DFT results

* Ti2TaO6 (P42nm, no. 102), (110) facet, top layer 3 O, then Ti4Ta2O6: r2SCAN+U onset of empty surface states below the bulk CB edge 0.12 eV, isotropic part of the surface stress tensor (positive for tension) 1.4 N/m